Calculated properties

Q: What does r²SCAN give for CrAu$_{4}$Al (No. 47)?
A: The total magnetic moment per atom is 0.00 μ_B/atom.

Q: What does r2SCAN+U give for Li4Mn3Sn(PO4)4 (Pm)?
A: The total magnetic moment per atom is 0.18 μ_B/atom.

Q: What does r2SCAN+U give for Pr$_{2}$NiCoO$_{6}$ (No. 14) (remark: 4f moments left out)?
A: The total magnetic moment per atom is 0.30 μ_B/atom.

Task: estimate the PBE+D3 result for brown phase BaNd$_{2}$CuO$_{5}$ (remark: in its own antiferromagnetic order; 4f moments left out).
Answer: total magnetic moment per atom 0.00 μ_B/atom